Calculations on Ca6Se3TeS2 (space group C2/m) with mBJ yield a theoretical direct gap Eg,dir of 2.742 eV.
With HISS+SOC, we obtain for monoclinic YScTe₃ (010) (space group P2₁/m, No. 11) (film 4.2 angstroms in thickness) a theoretical direct gap Eg,dir of 2.320 eV.
Calculations on tetragonal BiSbO₄ (space group I4₁/amd, No. 141) with HSE06 yield a theoretical direct gap Eg,dir of 3.639 eV and a hole effective mass (harmonic mean over directions) of 0.673 m_0.
With HSE06, we obtain for tetragonal Cs₂TeO₄ (space group I4/mmm, No. 139) (constrained to the Rb₂TeO₄ lattice) (remark: doubtful: two programs disagree under PBEsol) a theoretical direct gap Eg,dir of 3.718 eV.
With r2SCAN+rVV10, we obtain for hexagonal ordered Ge₀.₇₅Sn₀.₂₅C (space group P6̄m2, No. 187) a theoretical direct gap Eg,dir of 0.972 eV.
With LAK, we obtain for hexagonal BaPdO₃ (space group P6₃mc, No. 186) a theoretical direct gap Eg,dir of 2.070 eV.
With HSE06, we obtain for tetragonal ZrSnS₄ (space group I4̄, No. 82) a theoretical direct gap Eg,dir of 2.551 eV.
With rev-vdW-DF2, we obtain for a two-dimensional crystal of Sb₂S₂Te (bilayer, parallel stacking, S over Sb) a theoretical direct gap Eg,dir of 0.933 eV.